Cl4 La4 S1 Se3 in Pm (+2.4% biaxial strain in the (001) plane) was studied in r2SCAN meta-GGA (remark: without LO-TO splitting), where its highest phonon wavenumber at q = 0 (without LO–TO splitting) equals 240 cm⁻¹.
Within r2SCAN meta-GGA, Mg5ZrPd3Zn3 in Imm2 is found to have a DOS within ~0.4 eV of EF of 0.409 states/eV per atom, an arithmetic mean of the Voigt and Reuss shear moduli of 35.25 GPa, an aggregate Young's modulus Y (VRH) of 92.61 GPa, a polycrystalline Poisson's ratio ν (Hill average) of 0.314, a vL (polycrystal) of 4.666 km/s and a polycrystalline shear wave velocity of 2.432 km/s.
Al1 Co3 Ge3 Ni1 in R3 was studied in r2SCAN meta-GGA, where its R at λ = 450 nm equals 41 %, its R at λ = 550 nm equals 47 %, its R at λ = 633 nm equals 54 % and its R at λ = 650 nm equals 53 %.
Fr2AmF8 in I4/mmm was studied in r2SCAN shifted to the HSE06 gap, where its ordinary refractive index at 589 nm equals 1.72 and its n (E ∥ c, λ = 589 nm) equals 1.76.
Within r2SCAN meta-GGA, a nearest-neighbor S_As–Sn_In pair in CuAu-I ordered InGaAs2 (an ordered alloy) is found to have a pairing energy (positive means attraction) for S_As⁺¹ + Sn_In⁺¹ ⇌ (S_As-Sn_In)⁺² of -0.55 eV.
Nb2MoCrN4 in P-6m2 was studied in DFT (PBEsol), where its B0 equals 348 GPa.
Al1 Hf2 N1 in R3m was studied in TM (remark: doubtful: it includes the strain energy of another functional's geometry), where its formation energy equals -1.14 eV atom⁻¹.
I3 Zr1 in Pmmn was studied in an independent-particle absorption spectrum (r2SCAN+rVV10, shifted to HSE06's gap), where its calculated blueshift of the optical absorption onset from the electronic band gap equals 0.29 eV, its 589 nm birefringence equals 1.138 and its optical constant n at 589 nm equals 1.62.